Computed values

formula; symmetry; method; result
Pt2Cu3Au3; #10; EAM (force field); "unit-cell volume 116.2 Å³; number of atoms in the cell 8; volume per atom 14.52 Å³"
CuPt-ordered Ga2PAs; -; SevenNet-0 (machine-learned potential); "unit-cell volume (hexagonal axes, 12 atoms) 266.3 Å³; volume per atom 22.19 Å³"
LiBiSb7InTe14; #6; MACE-MPA-0+D3(BJ) (machine-learned potential); "unit-cell volume 742.8 Å³; number of formula units Z 1; volume per atom 30.95 Å³"
PtGaSi2; #64; r²SCAN; unit-cell volume (Z = 8) 506.2 Å³
In3BSbAs3; #38; DFT-LDA; unit-cell volume (Z = 2) 395.0 Å³
Mn2AlPb; #107; DFT-LDA; unit-cell volume (8 atoms) 119.9 Å³
L12 FePt3; Pm-3m; HSEsol; "unit-cell volume (Z = 1) 57.56 Å³; volume per atom 14.39 Å³"
Pt3AgAu; #8; GGA-PBEsol; "unit-cell volume (30 atoms) 467.9 Å³; volume per atom 15.60 Å³"
Au2HgSiSeTe3; P1; GGA-PBEsol; "unit-cell volume 458.1 Å³; number of formula units Z 2"
Pb3HfSn2O9; #65; r²SCAN; "unit-cell volume (Z = 2) 411.8 Å³; volume per atom 13.73 Å³"
InZr2N2; #129; HSEsol; "unit-cell volume 154.0 Å³; number of formula units Z 2"
Tm3PbB; #221; PET-OMat-S (machine-learned potential); "unit-cell volume 122.0 Å³; number of atoms in the cell 5"
Rb4Li4TeSe3; #107; mBEEF; unit-cell volume (24 atoms) 674.7 Å³
Ag3Au2Sn; #70; r²SCAN; "unit-cell volume 877.9 Å³; number of formula units Z 8"
Sr8CuIn14SbSe16S16; #6; HSEsol; "unit-cell volume 1491 Å³; number of atoms in the cell 56"
FrScTe2; #15; r²SCAN; "unit-cell volume 2936 Å³; number of atoms in the cell 64"